First-principles data

21R-SiC (space group R3m) by PET-MAD-S 1.6+D3(BJ) (machine-learned potential) → unit cell volume (hexagonal axes) 430.1 Å³, number of formula units Z 21
Mg2Pt3O8 (space group P63mc) by r2SCAN → unit cell volume 295.4 Å³, number of formula units Z 2